According to AM05, Rh3BaGe2 (P6/mmm) has a volume of the conventional unit cell of 107.1 Å³, a number of formula units Z of 1 and a volume per atom of 17.85 Å³.

At the r2SCAN level, BeHgTe2 (P-4m2) shows a volume of the conventional unit cell (4 atoms) of 114.1 Å³ and a volume per atom of 28.52 Å³.

At the MACE-MPA-0 (machine-learned potential) level, In2CS (I-42d) shows a volume of the conventional unit cell of 332.9 Å³, a number of formula units Z of 4 and a volume per atom of 20.80 Å³.

According to r2SCAN+rVV10, LaIrSb (P63/mmc) has a volume of the conventional unit cell of 148.4 Å³ and a number of atoms in the cell of 6.

At the PBEsol level, Fe2RuBi3O9 (C2/m) (remark: doubtful) shows a volume of the conventional unit cell of 351.9 Å³ and a number of formula units Z of 2.

According to r2SCAN, ZnCoTi2 (P4/mmm) has a volume of the conventional unit cell of 57.44 Å³ and a number of atoms in the cell of 4.

According to r2SCAN, GaCd2CuSe4 (I-42m) has a volume of the conventional unit cell (16 atoms) of 402.7 Å³.

At the LDA level, InIrCa2N (P4/mmm) shows a volume of the conventional unit cell (5 atoms) of 93.04 Å³.